Simulation summary

rock-salt CdO / PBE+U / unit cell volume 109.2 Å³ / number of formula units Z 4
CsPt2O3 in R-3m / r2SCAN+rVV10 / unit cell volume (hexagonal axes) 651.6 Å³ / number of formula units Z 6 / volume per atom 18.10 Å³
Re6RuOs in P-3m1 / DFT-r2SCAN / unit cell volume (Z = 2) 231.2 Å³
InGe2 in C2/m / vdW-DF-cx / unit cell volume 128.5 Å³ / number of formula units Z 2
Al6N5As in R32 / rVV10 / unit cell volume (hexagonal axes, Z = 3) 553.1 Å³
MgCdS2 in P4/mmm / rSCAN / unit cell volume 76.41 Å³ / number of formula units Z 1 / volume per atom 19.10 Å³
CsRbTa2O6 in C2/m / DFT-r2SCAN / unit cell volume 686.4 Å³ / number of formula units Z 4
Ba4Mo2TcO12 in R-3m / r2SCAN+U / unit cell volume (hexagonal axes) 790.6 Å³ / number of formula units Z 3
Nb2O2IBr3 in P1 / rVV10 / unit cell volume 194.5 Å³ / number of formula units Z 1
beta-cristobalite-type GeO2 in I-42d / DFT-PBE / unit cell volume 201.2 Å³ / number of formula units Z 4
GaRhO3 in C2/m / DFT-r2SCAN / unit cell volume 220.0 Å³ / number of atoms in the cell 20
NaAgCdGeSe4 in I-4 / DFT-r2SCAN / unit cell volume 439.1 Å³ / number of atoms in the cell 16
InAuSn in I4/mmm / AM05 / unit cell volume 271.2 Å³ / number of atoms in the cell 12
Cd2Mg2S3Se in Pmm2 / DFT (LDA) / unit cell volume (8 atoms) 193.5 Å³
CaMg2AsN in C2/m / DFT-r2SCAN / unit cell volume (Z = 4) 424.9 Å³
LuAgSSe in R-3m / MACE-MPA-0 (machine-learned potential) / unit cell volume (hexagonal axes) 548.2 Å³ / number of atoms in the cell 24
Al4GaP3As2 in Cm / DFT-PBEsol / unit cell volume (20 atoms) 427.1 Å³
La2InO2 in I4/mmm / DFT-r2SCAN / unit cell volume 238.5 Å³ / number of formula units Z 2
CaMg2I6 in C2/m / r2SCAN+rVV10 / unit cell volume 655.4 Å³ / number of atoms in the cell 18
Mg5Ag6Cd in C2/m / DFT-r2SCAN / unit cell volume (24 atoms) 434.4 Å³
Sc12Ni6Sn in Im-3 / DFT-r2SCAN / unit cell volume 733.8 Å³ / number of atoms in the cell 38
TiPtS4 in P2/m / PBE+D3(BJ) / unit cell volume 109.0 Å³ / number of atoms in the cell 6 / volume per atom 18.17 Å³
AlB4N5 in I-4m2 / PET-MAD-S 1.6 (machine-learned potential) / unit cell volume 133.6 Å³ / number of atoms in the cell 20
KNbSe2 in P2_1/m / r2SCAN+rVV10 / unit cell volume (Z = 2) 183.8 Å³ / volume per atom 22.98 Å³